compound, space group, method, hole effective mass in the Fröhlich model [m_0], electron effective mass in the Fröhlich model [m_0]
chalcopyrite CdGeP2, I-42d, r²SCAN, 0.27, 0.10
orthorhombic beryllium bromide (BeBr2), Ibam, r²SCAN, 3.6, 0.55